First-principles data

intermetallic ScHfAu2 (P4/mmm) by r2SCAN meta-GGA => unscreened plasma frequency 5.15 eV, root mean square (RMS) electron velocity on the Fermi surface 4.75 ×10⁵ m/s, product of electrical resistivity ρ and carrier mean free path λ 9.25 ×10⁻¹⁶ Ω m², minimum unscreened plasma frequency 4.91 eV, largest principal value of ωp 5.61 eV, ρλ product along the best axis 8.50 ×10⁻¹⁶ Ω m²